Simulation summary

With LDA, we obtain for Cu12CaSr5Si6Se24 [C2] a unit cell volume of 2081 Å³, a number of formula units Z of 2 and a volume per atom of 21.68 Å³.
With HSE06, we obtain for the lanthanum zinc titanium oxide La2ZnTiO6 [R-3] a unit cell volume (hexagonal axes) of 367.1 Å³ and a number of formula units Z of 3.
With r2SCAN+D3(BJ), we obtain for hexagonal GaS a unit cell volume of 171.5 Å³, a number of formula units Z of 4 and a volume per atom of 21.44 Å³.
Calculations on the thallium lead gallium fluoride TlPbGaF6 [P3] with r2SCAN yield a unit cell volume of 141.0 Å³ and a number of atoms in the cell of 9.
With mBEEF, we obtain for intermetallic ScZrRuRh [F-43m] a unit cell volume of 270.3 Å³ and a number of formula units Z of 4.
With rev-vdW-DF2, we obtain for TaHfS3Te [P3m1] a unit cell volume of 133.0 Å³, a number of formula units Z of 1 and a volume per atom of 22.17 Å³.
With PBE, we obtain for Sr2CaReS6 [I4/m] a unit cell volume (20 atoms) of 477.7 Å³ and a volume per atom of 23.88 Å³.
With r2SCAN, we obtain for the gold zinc antimonide Au5ZnSb [P4/mmm] a unit cell volume of 134.8 Å³, a number of atoms in the cell of 7 and a volume per atom of 19.26 Å³.
With SevenNet-l3i5 (machine-learned potential), we obtain for MnPd2In [Fm-3m] a unit cell volume of 264.7 Å³ and a number of atoms in the cell of 16.
Calculations on KLiZn3O4 [Cm] with r2SCAN yield a unit cell volume (18 atoms) of 220.5 Å³ and a volume per atom of 12.25 Å³.
Calculations on MnNi5 [P-62m] with r2SCAN yield a unit cell volume of 65.88 Å³ and a number of formula units Z of 1.
Calculations on Cu2MoI6 [R-3] with rev-vdW-DF2 yield a unit cell volume (hexagonal axes, 27 atoms) of 857.7 Å³ and a volume per atom of 31.77 Å³.
Calculations on SrIn2O4 [P21/m] with PBEsol yield a unit cell volume (Z = 2) of 204.9 Å³.
With r2SCAN, we obtain for CaMgAu2 [C2/m] a unit cell volume (8 atoms) of 176.1 Å³.
Calculations on AgAuSc2O4 [P2/m] with r2SCAN+rVV10 yield a unit cell volume of 109.1 Å³, a number of formula units Z of 1 and a volume per atom of 13.64 Å³.
Calculations on C10H8N2 [P2_1/c] with rVV10 yield a unit cell volume (40 atoms) of 403.2 Å³.
With PBEsol, we obtain for AlCuNI [R3m] a unit cell volume (hexagonal axes, 12 atoms) of 216.4 Å³.
Calculations on Sc4MnRu6Ge6 [Im-3m] with PBE yield a unit cell volume (34 atoms) of 544.0 Å³.
Calculations on zircon-type HoPO4 with HSE06 yield a unit cell volume (24 atoms) of 283.4 Å³ and a volume per atom of 11.81 Å³.
Calculations on NiTe3 [P-3m1] with r2SCAN+rVV10 yield a unit cell volume of 296.9 Å³ and a number of formula units Z of 3.
Calculations on V4Rh5In [P4/mmm] with r2SCAN yield a unit cell volume (Z = 1) of 142.2 Å³.
Calculations on HfPdAs [P-62m] with r2SCAN yield a unit cell volume of 152.4 Å³ and a number of formula units Z of 3.
With PBEsol, we obtain for InAgOTe [P3m1] a unit cell volume (Z = 1) of 88.46 Å³ and a volume per atom of 22.11 Å³.
With LDA, we obtain for intermetallic Ta2Pd [Fmmm] a unit cell volume of 193.4 Å³ and a number of formula units Z of 4.